DFT results

According to PBE, AgCu2Ni (space group #10) has a theoretical VBM–CBM gap of 0.00 eV.
At the r²SCAN+rVV10 level, LiAuF6 (space group R-3) shows a mass density of 5.69 g/cm^3, an E_hull (compound itself excluded from the hull) of -128 meV atom⁻¹ and a cohesive energy Ec of 3.01 eV/atom.
At the r²SCAN+rVV10 level, Nb9Se (space group #123) shows a mass density of 8.57 g/cm^3, an E_hull (compound itself excluded from the hull) of 97 meV atom⁻¹, a cohesive energy Ec of 6.46 eV/atom and a total density of states (TDOS) at EF of 1.05 per eV per atom.
According to HSE06, MgZn2BN3 (space group P63mc) has a theoretical smallest valence-to-conduction band separation at the same k-point of 1.85 eV.